Computed values

At the LAK level, rutile HfO2 [P42/mnm] (-1% biaxial strain in the (001) plane) shows an energy relative to the unstrained cell of 3.700 meV/atom and a mean in-plane stress, positive in tension of -4.053 GPa.
At the PET-MAD-S 1.6 (machine-learned potential) level, the magnesium copper oxide MgCu2O3 [Pmmn] ([001], [010] shear strain component = +2.25%) shows an energy relative to the unstrained cell of 0.616 meV/atom and a shear stress of 0.878 GPa.
At the PET-OMat-S (machine-learned potential) level, alpha′-InAg3 [Pm-3m] (+3.6% strain along [111], no Poisson relaxation) shows an energy relative to the unstrained cell of 7.592 meV/atom and a uniaxial stress, positive in tension of 3.250 GPa.
At the PBEsol level, the strontium copper oxide SrCu2O2 [I4_1/amd] (+0.8% [110] uniaxial strain) shows an energy relative to the unstrained cell of 0.168 meV/atom and a uniaxial stress, positive in tension of 0.469 GPa.
According to r2SCAN, a two-dimensional (2D) nanosheet of ordered GeS1.5Te0.5 (both in-plane lattice constants changed by -1.6%) (remark: doubtful) has an energy relative to the unstrained cell of 7.075 meV/atom.
At the PET-OMat-S (machine-learned potential) level, Sr2AgAuBi2 [P-4m2] (+1% uniaxial strain along [100]) shows an energy relative to the unstrained cell of 0.515 meV/atom and a uniaxial stress, positive in tension of 0.484 GPa.